Computed values

[r²SCANh] MnCd8Ge7P16 [I-4]: magnetic moment = 3.00 μB/formula unit
[r2SCAN meta-GGA] Mn3N2 (trimanganese dinitride) [I4/mmm] (remark: other calculations of this phase find no net moment): net magnetic moment = 8.59 μB per formula unit
[r2SCAN meta-GGA] Sc5AsTe5 [Cm]: magnetic moment = 0.00 μB per formula unit
[revTPSS] B2 ScRu [Pm-3m]: total spin moment = 0.00 μB/formula unit
[r2SCAN meta-GGA] Co2Ni4B [P2/c] (remark: the magnetic order is undecided): magnetic moment per formula unit = 5.0 μB
[r2SCAN meta-GGA] TiRhGe [F-43m]: total spin moment per formula unit = 0.94 μB
[DFT (PBEsol)] La2NiMnS6 [Fm-3m] (remark: another spin order may be lower): magnetic moment = 3.42 μB/formula unit
[r2SCAN meta-GGA] KLuSe2 [R-3m]: net magnetic moment = 0.00 μB/formula unit
[r2SCAN meta-GGA] AuScO2 [R-3m]: total magnetic moment per formula unit = 0.00 μB
[r²SCAN+rVV10] K3B6O10Br [R3m]: total magnetization per formula unit = 0.00 Bohr magnetons
[WC] CoNiPt2 [P-6m2] (remark: another spin order may be lower): magnetic moment per formula unit = 3.25 μB
[r2SCAN meta-GGA] CsRuHgAs [Pmmn]: net moment = 0.00 μB/formula unit